Simulation summary

With DFT-r2SCAN, we obtain for tetragonal Nb3W4Mo (#123) a volume of the unit cell (Z = 1) of 132.5 Å³.

With DFT-r2SCAN, we obtain for orthorhombic Sr2RuIO6 (#31) a unit-cell volume of 690.8 Å³ and a number of atoms in the cell of 40.

Calculations on monoclinic Hf2TiPd4P4 (#6) with DFT-r2SCAN yield a conventional cell volume (Z = 1) of 177.1 Å³.

Calculations on monoclinic Cu4SiGeTe6 (#8) with DFT-PBEsol yield a unit-cell volume (24 atoms) of 619.0 Å³ and a volume per atom of 25.79 Å³.

With DFT-PBE, we obtain for orthorhombic Rh3O5F (#31) a conventional cell volume of 197.1 Å³, a number of formula units Z of 2 and a volume per atom of 10.95 Å³.

With SevenNet-0 (machine-learned potential), we obtain for orthorhombic CdZnSe2 (#38) a unit-cell volume of 186.1 Å³ and a number of formula units Z of 2.

With SevenNet-0 (machine-learned potential), we obtain for L12 Fe3Pt a unit cell volume of 52.31 Å³ and a number of atoms in the cell of 4.

Calculations on tetragonal PtPdAgSi (#99) with DFT-PBEsol yield a unit cell volume (4 atoms) of 58.66 Å³ and a volume per atom of 14.67 Å³.